Computed values

We ran linear response in r2SCAN on B2C2La (P4/mbm) (spin-orbit: if heavy) and found that its total EPC strength is 0.34.